{"compound": "In₃Ti₇", "space_group": "C2/m", "method": "r²SCAN", "formation energy [eV/atom]": -0.18}